[r2SCAN] ZrHfCSb [P-3m1, No. 164]: intraband plasma frequency = 4.99 eV, √⟨v_F²⟩ = 6.09 ×10⁵ m/s, ρ_0 × λ = 12.5 ×10⁻¹⁶ Ω m², lowest plasma frequency ω_p = 4.06 eV, max. plasma freq. = 5.40 eV, ρλ along the most favorable axis = 10.6 ×10⁻¹⁶ Ω m²
[r2SCAN] Ga2Pt4HfSc [P-6m2, No. 187]: V_zz at the Sc nucleus = -2.41 ×10²¹ V/m², electric field gradient asymmetry η at the scandium nucleus = 0.00, absolute value of eQV_zz/h at the scandium nucleus = 12.8 MHz, maximum scandium nuclear quadrupole resonance (NQR) frequency = 2.74 MHz, V_zz at the Hf nucleus = -11.8 ×10²¹ V/m², electric field gradient asymmetry η at the hafnium nucleus = 0.00
[r2SCAN+rVV10 with HSE06 band edges] orthorhombic GeSe, F_Se defect: no-phonon line energy for hole trapping by the defect in charge state 0 = 1.01 eV, Franck-Condon shift d_FC for capture of a hole by a center of charge 0 = 0.72 eV, mean phonon energy E_ph for capture of a hole by the 0 charge state = 10 meV, lower bound to the Huang-Rhys S factor for hole capture at a centre in charge state 0 = 70.9, classical activation barrier to radiationless hole capture at a centre of charge 0 = 0.03 eV
[r2SCAN] SnAg3Ba [Imma, No. 74]: bandwidth of hyperbolic dispersion = 0.00 eV, interband ε_2 averaged over 800–2500 nm = 30
[r2SCAN] La3SrO4Se3 [Amm2, No. 38]: bandwidth of hyperbolic dispersion = 1.24 eV, interband ε_2 averaged over 800–2500 nm = 4.7
[HSEsol] Sn3Hf5 [P63/mcm, No. 193]: E_f = -0.52 eV/atom
[r2SCAN] (0001) Al2TmGe2 surface [P-3m1, No. 164]: work function φ = 4.07 eV
[r2SCAN] Nb2V3Ru [R-3m]: minimum vanadium–ruthenium bond distance d_min = 2.51 angstrom, minimum niobium–vanadium bond distance d_min = 2.93 angstrom
[HSE06] Ag2CdSiS3Te [Cm], +1.6% biaxial strain in the (001) plane: electron band mass = 0.19 mₑ
[r2SCAN] Al3V12Sb [Pmmm, No. 47]: 3d orbital population per V atom (occupied states) = 4.0, E_F-referenced center of mass of the occupied V 3d partial DOS = -1.41 eV, 3p orbital population per Al atom (occupied states) = 2.6, E_F-referenced center of mass of the occupied Al 3p partial DOS = -2.56 eV, 5s orbital population per Sb atom (occupied states) = 1.4, E_F-referenced center of mass of the occupied Sb 5s partial DOS = -10.97 eV
[r2SCAN+rVV10 with dielectric-dependent hybrid r2SCAN band edges] F-43m BeTe (110) on top of P-4m2 AlGaAs2 (100) [zincblende (110)], fit 3 (remark: this method missed its lab check): valence band offset E_v(BeTe) − E_v(AlGaAs2) = -0.17 eV, conduction band offset E_c(BeTe) − E_c(AlGaAs2) = 0.70 eV
[r2SCAN+rVV10 with HSE06 band edges] Ba2GeAs2 [P21/c, No. 14], Te_As defect, site 4e at 0.24 0.1 0.67: no. of unpaired e⁻ (charge +1) = 0.00, no. of unpaired e⁻ (charge 0) = 1, no. of unpaired e⁻ (charge -1) = 0.00
[r2SCAN] CrB-type YGe [Cmcm], +1.6% biaxial strain in the (001) plane: largest Ge–ligand distance in the first coordination shell = 3.261 angstrom, strain perpendicular to the (001) plane = -0.951 %
[HSE06] monoclinic HfO2 [P21/c, No. 14], H_i–Y_Hf center (remark: shallow levels aren't counted): max. stable charge state = 1 e, q_min (most negative stable charge) = -2 e
[r2SCAN] (110) Heusler GaVRu2 surface: surface energy per unit area = 2.64 J/m²
[r2SCAN+U] CoLa2CaO6 [P21/c, No. 14]: site-resolved magnetic moment (Co) = 1.03 μB
[r2SCAN] CaCo3Si2 [P6/mmm], (10-10) surface, ending in CaCo over Si: work function φ = 3.54 eV
[SevenNet-0 (machine-learned potential)] RuLaSi2 [Cmcm, No. 63]: average volume per atom = 19.2 Å3/atom
[PBEsol] (11-20) Zn2Cd2S3Se surface [R3m, No. 160], 6.0 Å film: VBM depth below vacuum = 5.83 eV
[r2SCAN with HSE06 band edges] BaAlBO3F2 [P-62c, No. 190], O_F defect, in the growth that favours it most: defect formation enthalpy with the Fermi energy at midgap = 0.48 eV
[r2SCAN+U] Co3PbCs2F12 [P-1, No. 2]: V_zz at the Cs nucleus = -3.05 ×10²¹ V/m², electric field gradient asymmetry η at the cesium nucleus = 0.79, absolute value of eQV_zz/h at the cesium nucleus = 0.253 MHz, maximum cesium nuclear quadrupole resonance (NQR) frequency = 0.051 MHz, V_zz at the Pb nucleus = -24.0 ×10²¹ V/m², electric field gradient asymmetry η at the lead nucleus = 0.55
[HSE06] Ca8Mn5Ti3O23 [Pmm2]: calculated band gap E_g = 0.00 eV
[r2SCAN] Os3Eu2B5 [C2, No. 5]: V_zz at the Eu nucleus = -14.4 ×10²¹ V/m², electric field gradient asymmetry η at the europium nucleus = 0.33, absolute value of eQV_zz/h at the europium nucleus = 313 MHz, maximum europium nuclear quadrupole resonance (NQR) frequency = 92.1 MHz
[PBEsol] Al7P4Sb2As [P1, No. 1]: direction-averaged optical dielectric constant = 9.824, static refractive index n(0) averaged over directions = 3.134
[r2SCAN] Mg7Ca [P-6m2, No. 187]: V_zz at the Ca nucleus = 0.98 ×10²¹ V/m², electric field gradient asymmetry η at the calcium nucleus = 0.00, absolute value of eQV_zz/h at the calcium nucleus = 0.963 MHz, maximum calcium nuclear quadrupole resonance (NQR) frequency = 0.206 MHz
[OFR2] CoNbSi [P-62m, No. 189] (remark: doubtful: it includes the strain energy of another functional's geometry): E_f = -0.54 eV/atom
[r2SCAN] stannite-type SnHgCu2Se4: average phonon frequency = 127 cm^-1, Debye temperature θ_D from the average phonon frequency = 244 K, largest phonon band gap = 23 cm^-1, zero-point vibrational energy = 23.7 meV atom⁻¹, mass-specific isochoric heat capacity at 298 K = 0.252 J g⁻¹ K⁻¹
[r2SCAN] EuPtAs [I41md], (001) surface, ending in half a plane of Eu over As: work function φ = 2.63 eV
[HSE06] SnLa2O5 [Pnma, No. 62]: calculated band gap E_g = 4.43 eV
[r2SCAN] Ag6La5Sr [Cmmm, No. 65]: N_4d(E_F) of Sr in states/(eV·Sr atom) = 0.61, N_5d(E_F) of La in states/(eV·La atom) = 1.08, N_4f(E_F) of La in states/(eV·La atom) = 0.13, N_4d(E_F) of Ag in states/(eV·Ag atom) = 0.065
[r2SCAN] (100) L21 GaHfNi2 surface, terminated by 2 Ni over HfGa: work function φ = 4.53 eV
[r2SCAN shifted to the HSE06 gap] Rb3Cs2IO6 [C2/m, No. 12]: lowest photon energy with direct absorption coefficient α_dir ≥ 1 μm⁻¹ = 4.23 eV, calculated absorption onset energy minus bandgap = 0.85 eV, lowest photon energy with direct absorption coefficient α_dir ≥ 10 μm⁻¹ = 5.06 eV, absorption coefficient at 589 nm from direct transitions = 0.00 per μm, ideal PCE at 0.5 μm absorber thickness (direct transitions only) = 0.1 %